Computed values

Compound & Symmetry & System & Functional & Volume [Å³/atom] \\
\hline
Ir$_{0.5}$Co$_{0.5}$Al & Pm$\bar{3}$m, #221 & substitutionally disordered alloy & r2SCAN meta-GGA & 13 \\
Ag$_5$ZrMg$_4$ & P4/mmm, #123 & - & r2SCAN meta-GGA & 18 \\